[DFT-r2SCAN] Be2Sn2AsP3 (C2): average on-site force constant of Be = 127 N/m, average on-site force constant of Sn = 194 N/m, average on-site force constant of As = 173 N/m, average on-site force constant of P = 180 N/m
[DFT-r2SCAN] Ag₃In₄ (P6/mmm): imaginary part of the interband dielectric function at 3 eV = 5.4, imaginary part of the interband dielectric function at 5 eV = 2.4
[r2SCAN+rVV10] C₈H₁₈Cd₂Cl₄N₂O₆ (P2₁/c): single-crystal elastic constant C11 = 25.2 GPa, single-crystal elastic constant C12 = 24.0 GPa, single-crystal elastic constant C13 = 18.4 GPa, single-crystal elastic constant C22 = 35.3 GPa, single-crystal elastic constant C23 = 15.4 GPa, single-crystal elastic constant C33 = 68.4 GPa
[r2SCAN+D3(BJ)] MgCd3SeTe3 (Amm2), neutral Se vacancy, 32-atom cell, from the pure elements: E_f = 3.12 eV